Calculated properties

SrReF6 in #148 by DFT (r2SCAN) (remark: other calculations of this phase find no net moment) => net moment 3.00 μB/formula unit
NbV2Se4Te2 in #156 by rev-vdW-DF2 (remark: another spin order may be lower) => total spin moment 2.31 μB per formula unit
Ba3YN3 in Pnma by DFT (r2SCAN) => net magnetic moment 0.00 μB/formula unit
Ti5Fe4Rh in P4/mmm by r2SCAN+rVV10 (remark: doubtful; another spin order may be lower) => magnetic moment per formula unit 1.10 μB
C3H7FeN2O2S in #2 by r2SCAN+rVV10 => net magnetic moment 0.00 μB/formula unit
TiNb2Ga in P42/mmc by DFT (r2SCAN) => net magnetic moment 0.00 μB/formula unit
Fe3CoB2 in #42 by DFT (r2SCAN) => total spin moment 7.85 μB per formula unit
TaCo2B4 in #115 by DFT (r2SCAN) => total spin moment per formula unit 0.00 μB
KRhCd3 in #74 by DFT (r2SCAN) => total spin moment 0.00 μB/formula unit
Mg5NiPdO8 in #71 by hybrid DFT (HSE06) => magnetic moment 0.00 μB per formula unit
MnNiAs in #25 by DFT-PBEsol (remark: another spin order may be lower) => magnetic moment 2.16 μB/formula unit
AgInHfS4 in #10 by r2SCAN+rVV10 => magnetic moment 0.00 μB/formula unit
Tl3CrCl5 in #140 by DFT-PBE => magnetic moment 0.00 μB/formula unit
Ti5IrPt4 in P4/mmm by DFT (r2SCAN) => total magnetic moment 0.00 μB per formula unit
KMnInF6 in #163 by r2SCAN+U => magnetic moment 5.00 μB per formula unit
La2NiVO6 in #194 by r2SCAN+rVV10 => net magnetic moment 3.0 μB per formula unit
Au2GaSi2 in #11 by DFT (r2SCAN) => total spin moment per formula unit 0.00 μB
Hg(IO3)2 in P21 by r2SCAN+rVV10 => total spin moment 0.00 μB/formula unit
Zr2TiVMo4N3 in #123 by DFT (r2SCAN) => total magnetic moment 0.00 μB/formula unit
FeAsTe in #61 by DFT (r2SCAN) => magnetic moment per formula unit 0.00 μB
PmMgAg2 in #225 by DFT-PBEsol (remark: 4f moments left out) => net moment 0.00 μB/formula unit
Pb2PoO6 in #162 by DFT (r2SCAN) => magnetic moment per formula unit 0.00 μB
Ba3TiTa4O15 in #7 by DFT (r2SCAN) => net moment 0.00 μB/formula unit
CuNBr in Cmce by r2SCAN+rVV10 => net moment 0.00 μB/formula unit